{"formula": "β-GaS", "sg": "P63/mmc", "xc": "PET-OMat-S+D3(BJ) (machine-learned potential)", "lowest optical phonon at the zone centre (negative if imaginary) [cm⁻¹]": 26.04}
{"formula": "MAX-phase V2GeC", "xc": "isotropic Eliashberg theory in r²SCAN", "superconducting temperature by isotropic Eliashberg theory in r2SCAN, with any correction for spin-orbit coupling [K]": 1.9}
{"formula": "3C-carborundum", "xc": "r2SCAN", "mean phonon frequency (Si) [cm-1]": 470, "mean phonon frequency (C) [cm-1]": 735}
{"formula": "Ti2La3O7", "sg": "I4/mmm, no. 139", "xc": "r2SCAN", "formation energy [eV/atom]": -3.40}
{"formula": "cubic LaSn3 (110)/cubic BAs (110) interface", "xc": "r²SCAN+rVV10", "remark": "this method failed a lab check: work of separation", "work of separation [J/m²]": 1.76}
{"formula": "CuFeBr2I2", "sg": "P1", "case": "+2% biaxial strain in the (001) plane, other dimensions held", "xc": "r²SCAN+rVV10", "net magnetic moment [μB/atom]": 0.00}
{"formula": "Y2RhGa3", "sg": "Cm", "xc": "r2SCAN", "formation energy [eV/atom]": -0.83}
{"formula": "IrRuSr2O6", "sg": "R-3, no. 148", "xc": "PBEsol+U", "remark": "without LO-TO splitting", "highest zone-center phonon frequency [cm-1]": 662}